First-principles data

r²SCAN gives Ti2InAl (P4/mmm) a calculated band gap of 0.00 eV. HSE06 gives GeSnSe$_{2}$ (C2/m) a calculated band gap of 0.00 eV. When Ca2Si (Pnma) is measured, the band gap is 0.9 eV (298 K). mBJ gives antifluorite dicalcium silicide a calculated band gap of 0.96 eV. HSE06 predicts that NaBaVF$_{6}$ (P312) has a calculated band gap of 3.72 eV. HSE06 predicts that Sr$_{2}$InBi$_{5}$ (I4/mmm) has a calculated band gap of 0.00 eV. HSE06 gives K5LiGe2O7 (P21/c) a calculated band gap of 5.01 eV. r²SCAN predicts that Ra$_{2}$CePdO$_{6}$ (Fm-3m) has a calculated band gap of 1.89 eV. vdW-DF-cx predicts that HfRuAl$_{2}$ (F-43m) (on the lattice of TiRuAl2) has a calculated band gap of 0.26 eV. HSE06 gives Fr$_{2}$NaAcCl$_{6}$ (Fm-3m) a calculated band gap of 6.26 eV. revPBE predicts that orthorhombic aluminum tungstate has a calculated band gap of 4.44 eV. Experimentally, Gd2O3 (Ia-3) has a band gap of 5.3 eV (bixbyite). BEEF-vdW predicts that cubic gadolinium oxide has a calculated band gap of 3.15 eV. HSE06 gives In$_{3}$NAs$_{2}$ (P3m1) (+3% uniaxial strain along [0001]) a calculated band gap of 0.00 eV. HSE06 gives La2ZrPt3Ge4 (P-4m2) a calculated band gap of 0.00 eV. r²SCAN predicts that Zr5NbC3 (C2/m) has a calculated band gap of 0.00 eV. HSE06 predicts that Cu3Al2GaTe6 (P31m) has a calculated band gap of 0.00 eV. HSE06 gives Pb(PF$_{6}$)Br (P1) a calculated band gap of 4.62 eV.